Calculated properties

SevenNet-l3i5+D3(BJ) (machine-learned potential) gives YGaCO (R-3m) a wavenumber of the lowest-lying optical phonon at the Brillouin zone centre (negative if imaginary) of 88.15 1/cm.
r2SCAN+rVV10 gives orthorhombic BrLuTe (Pmmn, no. 59) an E_form of -1.75 eV atom⁻¹.
r2SCAN+rVV10 predicts that monoclinic CuMgTe3Y (P21/m, no. 11) has a C11 of 68.0 GPa, a C12 of 23.4 GPa, a C13 of 38.9 GPa, a C22 of 116 GPa, a C23 of 34.3 GPa and a C33 of 52.4 GPa.
r2SCAN+rVV10 gives rhombohedral DyRbS2 (R-3m, no. 166) a B/G of 1.60, a longitudinal sound velocity of 4.34 km s⁻¹, a transverse speed of sound of 2.53 km s⁻¹, a mean sound velocity v_m of 2.81 km s⁻¹, a T_D of 279 K and a theoretical minimum κ_L of 0.58 W/mK.
HSE06 predicts that Fe on Si's site in amorphous Si2N2O (mean over sites) (remark: this method failed its lab check in oxides; a learned potential made the glass; the carrier often lies away from the defect) has a charge-state transition level (+/0) referenced to the VBM of 0.13 eV and a donor ionization energy (+/0) of 4.55 eV.
r2SCAN gives monoclinic Nb2PtTa5 (C2/m, no. 12) a σ_abs/V for a small spherical nanoparticle in water at λ = 400–700 nm of 14 μm²/μm³ and a σ_abs/V for a small spherical nanoparticle in water at λ = 700–1350 nm of 3.4 μm²/μm³.
r2SCAN+rVV10 predicts that chalcopyrite CuInTe2(001)/chalcopyrite-type ZnSnSb2(100), lattice match 2 (remark: not checked against measurements) has a valence band discontinuity ΔE_v (positive if higher in CuInTe2) of 0.09 eV and a conduction band discontinuity ΔE_c (positive if higher in CuInTe2) of 0.32 eV.
r2SCAN predicts that tetragonal Al3Ba2Zn5 (P-4m2, no. 115) has a reflectance at 450 nm of 55 %, a reflectance at 550 nm of 59 %, a reflectance at 633 nm of 56 % and a reflectance at 650 nm of 56 %.
r2SCAN+rVV10 predicts that monoclinic C2H5N3OS (P21/c, no. 14) has a u_rms(O) along a at 298 K of 0.182 Å, an rms vibrational amplitude of O in the b direction at 298 K of 0.211 Å, a u_rms,∥c(O, 298 K) of 0.170 Å, a u_rms(N) along a at 298 K of 0.145 Å, an rms vibrational amplitude of N in the b direction at 298 K of 0.170 Å and a u_rms,∥c(N, 298 K) of 0.182 Å.
HSE06 predicts that the (110) surface of orthorhombic Ag2GeS2Se (Cmc21, no. 36) (GeSeS termination above Ag, from the bulk band edges) has an E_vac − E_CBM of 4.74 eV.
r2SCAN+rVV10 predicts that monoclinic Ca3PSb (C2/m, no. 12) has an E_form of -1.23 eV atom⁻¹.
r2SCAN gives cubic AuCs2F6Rb (Fm-3m, no. 225) a V_zz(F) of 12.7 ×10²¹ V/m² and a F quadrupolar asymmetry parameter η_Q of 0.00.
r2SCAN gives tetragonal IrNbRu2 (P4/mmm, no. 123) a mean Nb Bader volume of 11.6 Å^3, a mean Ru Bader volume of 14.8 Å^3 and a mean Ir Bader volume of 17.3 Å^3.
r2SCAN+U gives scheelite strontium tungsten oxide (I41/a, no. 88) a density ρ of 6.33 g/cc and an E_hull (compound itself excluded from the hull) of -115 meV/atom. As measured, it has a density of 6.372 g/cm³ (tetragonal, X-ray).
r2SCAN predicts that tetragonal AsCu2La2O2S (P4mm, no. 99) has an unscreened free-carrier plasma energy ħω_p of 2.52 eV, a minimum unscreened plasma energy over polarizations of 0.31 eV, a lowest bulk plasmon energy of 1.22 eV, an optical transparency window width ΔE above the plasmon of 0.00 eV, an absorptance averaged over the solar spectrum in the opaque limit of 71 % and a light transmittance τ_v of a 10 nm layer of 77 %.
r2SCAN predicts that tetragonal TiZn (P4/mmm, no. 123) has a maximum on-site magnetic moment of 0.76 μB, a magnetisation μ_0M of 0.00 T, an unsigned degree of spin polarisation at E_F of 0.00 % and an energy of the lowest non-ferromagnetic order relative to the ferromagnetic state of -6 meV per magnetic atom.
r2SCAN gives tetragonal AuIn4Mg5 (P4/mmm, no. 123) an Au-5d N(E_F) per eV per Au atom of 0.047, an In-5s N(E_F) per eV per In atom of 0.12 and an In-5p N(E_F) per eV per In atom of 0.45.
r2SCAN predicts that tetragonal AgCu3Sb4Sr2 (P-4m2, no. 115) has a DOS near E_F (about ±0.4 eV) of 0.305 states/eV per atom.
r2SCAN predicts that the (01-12) surface of rhombohedral ordered Sr1.5Ca1.5PbO4 (R3m, no. 160) (remark: may be polar) has a γ_surf of 0.47 J m⁻².
PET-OMAD-S (machine-learned potential) gives orthorhombic AsBHf2 (Cmcm, no. 63) a bulk modulus K of 132 GPa.
PBEsol+D3(BJ) predicts that tetragonal BeS2Zn (P-4m2, no. 115) has a Debye temperature (elastic) of 477.2 K.
r2SCAN+rVV10 predicts that the (100) surface of PdSe2O5 (C2/c) (ending in Se over 2 O, from the bulk band edges) has a surface IP of 5.46 eV.
r2SCAN+rVV10 with HSE06 band edges gives chalcopyrite MgGeP2(100)/orthorhombic perovskite BaPbO3(011) a valence band discontinuity ΔE_v (positive if higher in MgGeP2) of -0.13 eV and a conduction band discontinuity ΔE_c (positive if higher in MgGeP2) of 1.44 eV.
r2SCAN gives monoclinic Co5Te8 (C2/m, no. 12) a total magnetic moment per atom of 0.15 μB per atom.
r2SCAN+rVV10 predicts that P63mc BeO(10-10) on Fm-3m LiI(100) has an ideal work of separation of 0.653 J m⁻², a shortest distance across the interface of 2.05 Å and an interfacial dipole energy of -0.470 eV.
r2SCAN + SOC gives orthorhombic InPS4 (C2221, no. 20) a valence-band spin splitting Δ_v of 0.00 meV and a spin-orbit-induced spin splitting in the conduction band of 0.00 meV.
r2SCAN gives orthorhombic TiZr5 (Amm2, no. 38) a width of the hyperbolic frequency range of 0.00 eV and a mean interband ε″ (800–2500 nm) of 48.
HSE06 predicts that the (001) surface of monoclinic PbS3 (P21/m, no. 11) (Pb termination above S, from the bulk band edges) has a surface IP of 4.51 eV.
r2SCAN+rVV10 predicts that trigonal La3S2Te (P-3m1, no. 164) has a V_zz(Te) of 3.63 ×10²¹ V/m², a Te quadrupolar asymmetry parameter η_Q of 0.00, a V_zz(S) of -0.29 ×10²¹ V/m², a S quadrupolar asymmetry parameter η_Q of 0.00, a S NQCC (absolute value) of 0.489 MHz and a maximum sulfur nuclear quadrupole resonance (NQR) frequency of 0.244 MHz.
AM05 gives hexagonal tantalum diboride a DOS near E_F (about ±0.4 eV) of 0.312 states/eV per atom.
r2SCAN predicts that tetragonal CuGa2Ni2 (P4/mbm, no. 127) has a reflectance at 450 nm of 54 %, a reflectance at 550 nm of 55 %, a reflectance at 633 nm of 50 % and a reflectance at 650 nm of 49 %.
r2SCAN predicts that rhombohedral Li7Se6U (R3, no. 146) has a minimum lithium–selenium bond distance d_min of 2.52 Å and a minimum uranium–selenium bond distance d_min of 2.75 Å.